Calculated properties

## BaSrAgSn (space group F4̄3m, #216)
r²SCAN results
energy above the convex hull: 108 meV/atom
E_coh per atom: 3.00 eV/atom
total DOS at the Fermi energy: 0.69 per eV per atom
unrenormalized Sommerfeld coefficient γ_0: 6.48 mJ/(mol K²)
ρ_calc: 5.52 g/cm^3
SOC-corrected formation energy: -0.510 eV/atom

## SnSiCo6Ge4 (space group P6/mmm)
PBEsol+DMFT results
electronic specific-heat coefficient γ: 10.67 mJ/(mol K²)

## Ni8GeSi7 (space group P-1)
r²SCAN results
energy above the convex hull: 12 meV/atom
E_coh per atom: 5.06 eV/atom
total DOS at the Fermi energy: 0.26 per eV per atom
unrenormalized Sommerfeld coefficient γ_0: 9.9 mJ/(mol K²)
ρ_calc: 6.35 g/cm^3

## CoNiSi₄ (space group R3̄m, #166)
r2SCAN+DMFT at 600 K with a fixed double counting results
percentage of magnetic-ion-derived states at the poorer edge of the DMFT gap E_g, reported as 0 if E_g is zero or set by a wide band: 0.00 %
electronic heat capacity coefficient by DMFT: 2.4 mJ/(mol K²)

## Y₂NiAu₃Ga₄ (space group P4̄m2, #115)
r²SCAN results
energy above the convex hull: 64 meV/atom
E_coh per atom: 4.09 eV/atom
total DOS at the Fermi energy: 0.50 per eV per atom
unrenormalized Sommerfeld coefficient γ_0: 11.7 mJ/(mol K²)
ρ_calc: 9.81 g/cm^3
SOC-corrected formation energy: -0.665 eV/atom

## Eu₃Ag₂In₉ (space group Immm, #71)
r2SCAN, quasi-harmonic to first order, at constant pressure, with the electrons' part, if any results
C_P (r²SCAN, T = 300 K): 360 J/(mol K)

## YPd₃Pt₂ (space group R3̄m, #166)
r²SCAN results
energy above the convex hull: 57 meV/atom
E_coh per atom: 5.25 eV/atom
total DOS at the Fermi energy: 0.60 per eV per atom
unrenormalized Sommerfeld coefficient γ_0: 8.52 mJ/(mol K²)
ρ_calc: 13.44 g/cm^3
SOC-corrected formation energy: -0.608 eV/atom

## Hf₆CoIr₅ (space group P2/m, #10)
r²SCAN results
energy above the convex hull: 62 meV/atom
E_coh per atom: 7.43 eV/atom
total DOS at the Fermi energy: 0.53 per eV per atom
unrenormalized Sommerfeld coefficient γ_0: 15.0 mJ/(mol K²)
ρ_calc: 16.81 g/cm^3
SOC-corrected formation energy: -0.894 eV/atom

## Fe₇Ni (space group Im3̄m, #229)
r²SCAN results
energy above the convex hull: 2 meV/atom
E_coh per atom: 4.71 eV/atom
total DOS at the Fermi energy: 0.30 per eV per atom
unrenormalized Sommerfeld coefficient γ_0: 5.60 mJ/(mol K²)
ρ_calc: 8.04 g/cm^3

## YCu₂Ge₂ (space group I4/mmm, #139)
r²SCAN results
Cv (T = 50 K): 38.0 J/(mol K)
Cv (T = 100 K): 82.5 J/(mol K)
Cv (T = 200 K): 111.0 J/(mol K)
Cv (T = 298 K): 118.0 J/(mol K)
Cv (T = 600 K): 123.0 J/(mol K)
Cv (T = 1000 K): 124.0 J/(mol K)

## LiTlBa₂Te₃ (space group Cmce, #64)
r2SCAN+rVV10, harmonic results
first phonon band gap edge ratio from r2SCAN (upper/lower, 1 when there is no gap): 1.27
r2SCAN zero-point vibrational energy: 19.0 meV/atom
r2SCAN phonon entropy S_ph(298 K): 342.3 J/(mol K)

## Ni₈Al₂P (space group Immm, #71)
PBEsol+DMFT results
electronic specific-heat coefficient γ: 20.68 mJ/(mol K²)